DFT results

| Crystal | Symmetry | System | Theory | Phonon-limited resistivity at 300 K along the best direction in r2SCAN, with any correction for spin-orbit coupling [μΩ cm] | Ratio of the highest to the lowest resistivity by direction in r2SCAN, with any correction for spin-orbit coupling | Phonon-limited resistivity at 77 K by Ziman's formula in r2SCAN, with any correction for spin-orbit coupling [μΩ cm] | Rise of the phonon-limited resistivity with temperature at 300 K in r2SCAN, with any correction for spin-orbit coupling [% per K] | Drude lifetime of the electrons at 300 K in r2SCAN, with any correction for spin-orbit coupling [fs] | Plasma energy in r2SCAN [eV] |
|---|---|---|---|---|---|---|---|---|---|
| Sc₂PS | R-3m | spin-orbit: if heavy | r²SCAN | 14.05 | 1.19 | 1.33 | 0.398 | 12.9 | 5.06 |